Li2RhGa in F-43m
functional: DFT-LDA
unit-cell volume (Z = 4): 201.9 Å³

C15 ZrCo2 in Fd-3m
functional: r2SCANh
volume of the unit cell (Z = 8): 340.8 Å³
volume per atom: 14.20 Å³

half-Heusler MnNiSb
functional: r2SCAN meta-GGA
cell volume: 204.4 Å³
number of atoms in the cell: 12

Sn2SiGe3N8 in Cm
functional: PET-OMAD-S (machine-learned potential)
volume of the conventional unit cell: 300.8 Å³
number of atoms in the cell: 28
volume per atom: 10.74 Å³

TcAs in Pnma
functional: r2SCAN meta-GGA
volume of the unit cell (Z = 4): 122.2 Å³
volume per atom: 15.27 Å³

Cu3Au-type TiZn3
functional: r2SCAN meta-GGA
unit-cell volume (Z = 1): 58.32 Å³

SbP4 in P2/m
functional: r2SCAN+rVV10
volume of the unit cell: 442.4 Å³
number of atoms in the cell: 20
volume per atom: 22.12 Å³

rutile zinc fluoride in P4_2/mnm
functional: r2SCAN+D4
conventional cell volume: 68.72 Å³
number of atoms in the cell: 6

Al3BN2P2 in Pm
functional: PET-OMat-S (machine-learned potential)
unit cell volume: 106.8 Å³
number of atoms in the cell: 8

CaMgGa3 in I-4m2
functional: r2SCAN+SOC
volume of the unit cell (Z = 2): 206.0 Å³

MgTi11O20 in Cm
functional: r2SCAN+U
cell volume V: 752.0 Å³
number of formula units Z: 2

C11H16ClNO3 in P-1
functional: r2SCAN+rVV10
unit cell volume: 568.3 Å³
number of atoms in the cell: 64
volume per atom: 8.880 Å³

tin ditelluride in Fd-3m
functional: SCAN
unit-cell volume: 1595 Å³
number of atoms in the cell: 48

CsPbO2 in C2
functional: r2SCAN meta-GGA
unit cell volume: 533.4 Å³
number of formula units Z: 4

HfMoS4 in Cm
functional: DFT-LDA
unit cell volume (12 atoms): 217.2 Å³

Ca2AuZn3Al4 in P-4m2
functional: r2SCAN meta-GGA
volume of the unit cell (Z = 1): 193.9 Å³